DFT results

Hf2Pd3Pt in P4mm / r²SCAN / calculated band gap with spin-orbit coupling 0.00 eV
Al2BLaOs2 in P4/mmm / r²SCAN / calculated band gap with spin-orbit coupling 0.00 eV